Computed values

At the r²SCAN level, Ca2NiIrSn2 (Ibam, orthorhombic) shows a total magnetic moment of 0.43 μB per formula unit. According to r²SCAN+rVV10, Ti6Pd7Al16 (Fm-3m) has a total magnetic moment of 0.00 μB per formula unit. At the GGA-PBEsol level, BaFe2HfO6 (P4/mmm, tetragonal) (remark: another spin order may be lower) shows a total magnetic moment of 5.43 μB per formula unit. At the r²SCAN level, Ba2(BH4)P (P63mc, hexagonal) shows a total magnetic moment of 0.00 μB per formula unit. According to r²SCANh, LaAsS3 (P21/m, monoclinic) has a total magnetic moment of 0.00 μB per formula unit. At the r²SCAN level, BaAlO(BO3) (P3, trigonal) shows a total magnetic moment of 0.00 μB per formula unit. At the r²SCAN+U level, Rb2Ti4O9 (C2/m, monoclinic) shows a total magnetic moment of 0.00 μB per formula unit. At the r²SCAN level, Al2O3 (P-3m1, trigonal) shows a total magnetic moment of 0.00 μB per formula unit. According to r²SCAN, HfWO4 (Cmmm, orthorhombic) (remark: the magnetic order is undecided) has a total magnetic moment of 0.00 μB per formula unit. According to r²SCAN, Sc2Mn2SiGe (Pmn21, orthorhombic) (remark: not the ground state) has a total magnetic moment of 6.96 μB per formula unit. At the r²SCAN+rVV10 level, Fe3Se4Br (Pmn21, orthorhombic) shows a total magnetic moment of 0.00 μB per formula unit. According to rVV10, ZrVS4 (P2/m, monoclinic) (remark: another spin order may be lower) has a total magnetic moment of 1.00 μB per formula unit. According to MS-PBEl, ZnCu3O4 (Pmm2) (remark: another spin order may be lower) has a total magnetic moment of 2.33 μB per formula unit. According to r²SCAN+rVV10, Ge2SiO6 (P2/m, monoclinic) has a total magnetic moment of 0.00 μB per formula unit. According to r²SCAN, FePd4 (I4/m, tetragonal) has a total magnetic moment of 4.58 μB per formula unit. At the r²SCAN+rVV10 level, CsNaH2Se2 (I4/m, tetragonal) shows a total magnetic moment of 0.00 μB per formula unit. According to r²SCAN+rVV10, Pb3(CO3)2F2 (C2/m) has a total magnetic moment of 0.00 μB per formula unit. At the r²SCAN+rVV10 level, MgAu2SiTe4 (I-42m) shows a total magnetic moment of 0.00 μB per formula unit. At the DFT-LDA level, FePdNi2 (Pmm2, orthorhombic) (remark: another spin order may be lower) shows a total magnetic moment of 4.61 μB per formula unit. According to DFT-LDA, Fe3CuPtNi7 (Pmmm, orthorhombic) (remark: another spin order may be lower) has a total magnetic moment of 13.04 μB per formula unit. At the HSEsol level, Mg8Hg8Cd16TeSe31 (Cm) shows a total magnetic moment of 0.00 μB per formula unit. At the r²SCAN+U level, Sr16FeCr7Sb8O48 (I4/m, tetragonal) shows a total magnetic moment of 8.0 μB per formula unit. According to r²SCAN, Ba2SeI2 (Pnma, orthorhombic) has a total magnetic moment of 0.00 μB per formula unit. At the mBEEF level, V3Al (Pm-3n) (remark: doubtful; other calculations of this phase find no net moment) shows a total magnetic moment of 1.88 μB per formula unit.